Calculated properties

Calculations on Li2CaHfCl8 [P-1, no. 2] with r2SCAN+rVV10 yield a ⟨q_Bader⟩(Li) of 0.90 e, a ⟨q_Bader⟩(Ca) of 1.61 e, a ⟨q_Bader⟩(Hf) of 2.51 e and a ⟨q_Bader⟩(Cl) of -0.74 e.
Calculations on Na3ScAl2Se6 [C2/m] with DFT-r2SCAN yield a ⟨q_Bader⟩(Na) of 0.85 e, a ⟨q_Bader⟩(Sc) of 1.83 e, a ⟨q_Bader⟩(Al) of 2.23 e and a ⟨q_Bader⟩(Se) of -1.47 e.
With r2SCAN+rVV10, we obtain for La8Sb3AsTe4 [R-3m, no. 166] a ⟨q_Bader⟩(La) of 1.56 e, a ⟨q_Bader⟩(Sb) of -1.71 e, a ⟨q_Bader⟩(As) of -1.82 e and a ⟨q_Bader⟩(Te) of -1.39 e.
Calculations on TlNpNbO6 [P-31c, no. 163] with r2SCAN+U yield a ⟨q_Bader⟩(Tl) of 0.88 e, a ⟨q_Bader⟩(Np) of 2.82 e, a ⟨q_Bader⟩(Nb) of 2.81 e and a ⟨q_Bader⟩(O) of -1.09 e.